First-principles data

DFT (PBEsol) predicts that LaPdCuZn intermetallic [R3m, No. 160] has a theoretical E$_g$ of 0.00 eV.